Computed values

crystal & method & remark & calculated slab band gap [eV] \\
\hline
amorphous SiO2/largely crystalline HfO2 with an oxide layer of 50% Tm and 50% Zr & r2SCAN with HSE06's opening & a learned potential made the glass; 4f levels left out & 5.038 \\